## Ta3Mo2 (R-3m)
PBEsol results
density of states within about 0.2 eV of the Fermi energy: 0.708 states/eV per atom
G<sub>Hill</sub>: 88.97 GPa
modulus of elasticity (Hill average): 237.3 GPa
elastic tensor component C<sub>11</sub>: 345.5 GPa
elastic tensor component C<sub>12</sub>: 187.9 GPa
elastic tensor component C<sub>13</sub>: 188.5 GPa

## anti-NiAs-type niobium mononitride, strained +1.12% in shear between [0001] and [1-100]
optB88-vdW results
density of states within about 0.2 eV of the Fermi energy: 0.208 states/eV per atom
mean Fermi speed: 4.339 10⁵ m/s
elastic strain energy: 0.832 meV atom⁻¹
stress in shear: 2.217 GPa